* triclinic Li4TeO5 (P-1, #2): HSE ε∞ 3.13, refractive index (RI) 1.77, double refraction 0.077, sub-bandgap reflectance 0.077, αel 9.03 Å³ per formula unit
* orthorhombic Hg2TeO3 (Pma2, #28): r2SCAN and r2SCAN+rVV10 (remark: has imaginary modes) ε∞ 4.98, refractive index (RI) 2.23, double refraction 0.010, sub-bandgap reflectance 0.145, αel 15.9 Å³ per formula unit, highest LO frequency of the IR-active modes 735 cm-1
* triclinic BiMgO(AsO4) (P-1, #2): r²SCAN ε∞ 3.83, ionic permittivity 8.77, refractive index (RI) 1.96, double refraction 0.152, sub-bandgap reflectance 0.105, αel 12.3 Å³ per formula unit
* monoclinic MgCrO4 (C2/m, #12): r²SCAN ε∞ 3.38, ionic permittivity 4.05, refractive index (RI) 1.84, double refraction 0.053, sub-bandgap reflectance 0.087, αel 7.82 Å³ per formula unit
* orthorhombic La4Ga6O15 (Ima2, #46): HSE ε∞ 3.64, refractive index (RI) 1.91, double refraction 0.035, sub-bandgap reflectance 0.097, αel 37.9 Å³ per formula unit
* trigonal SrZnSnF6 (P312, #149): HSE ε∞ 2.54, refractive index (RI) 1.59, double refraction 0.013, sub-bandgap reflectance 0.052, αel 11.8 Å³ per formula unit
* SrAl2TeO6 (C2/c): r²SCAN ε∞ 3.24, ionic permittivity 5.07, refractive index (RI) 1.80, double refraction 0.100, sub-bandgap reflectance 0.082, αel 14.2 Å³ per formula unit
* monoclinic Mg2Pd3O8 (C2/m, #12): r²SCAN ε∞ 6.78, ionic permittivity 3.91, refractive index (RI) 2.60, double refraction 0.624, sub-bandgap reflectance 0.198, αel 23.1 Å³ per formula unit
* orthorhombic MgTe2O5 (Pbcn, #60): HSE ε∞ 3.88
* monoclinic SrLaZrTaO4N2 (Pc, #7): HSE ε∞ 5.60, minimum optical phonon frequency at q = 0 37 cm-1, maximum phonon frequency ω_max at Γ (with NAC) 956 cm-1
* rhombohedral MnZr(BO3)2 (R-3, #148): HSE ε∞ 3.48, refractive index (RI) 1.87, double refraction 0.103, sub-bandgap reflectance 0.091, αel 11.3 Å³ per formula unit
* orthorhombic Sr(ClO3)2 (Fdd2, #43): HSE ε∞ 2.50, refractive index (RI) 1.58, double refraction 0.053, sub-bandgap reflectance 0.050, αel 10.8 Å³ per formula unit
* YScO2Te (P21/m): r²SCAN ε∞ 6.24, ionic permittivity 11.0, refractive index (RI) 2.50, double refraction 0.237, sub-bandgap reflectance 0.183, αel 14.2 Å³ per formula unit
* monoclinic HfAs2O7 (C2/c, #15): HSE ε∞ 3.06, refractive index (RI) 1.75, double refraction 0.061, sub-bandgap reflectance 0.074, αel 13.6 Å³ per formula unit
* orthorhombic KAuSe (Cmcm, #63): HSE ε∞ 4.64, refractive index (RI) 2.16, double refraction 0.480, sub-bandgap reflectance 0.134, αel 11.2 Å³ per formula unit
* monoclinic BaAgAsS3 (C2/m, #12): r2SCAN and r2SCAN+rVV10 (remark: has imaginary modes) ε∞ 6.44, refractive index (RI) 2.54, double refraction 0.191, sub-bandgap reflectance 0.189, αel 23.0 Å³ per formula unit, highest LO frequency of the IR-active modes 426 cm-1